Simulation summary

1. PdBa2O2F2 (I4/mmm, No. 139): r2SCAN nearest neighbours (Pd–O) 2.08 Å, nearest neighbours (Ba–F) 2.63 Å
2. Pt5Ni7 (C2/m, No. 12): r2SCAN nearest neighbours (Ni–Ni) 2.53 Å, nearest neighbours (Ni–Pt) 2.54 Å
3. Tc2NiAgO8 (C2/m, No. 12): r2SCAN+U nearest neighbours (Tc–O) 1.72 Å, nearest neighbours (Ni–O) 2.00 Å, nearest neighbours (Ag–O) 2.29 Å
4. ZrPt5As (P4/mmm): r2SCAN nearest neighbours (Pt–As) 2.56 Å, nearest neighbours (Pt–Pt) 2.84 Å, nearest neighbours (Zr–Pt) 2.84 Å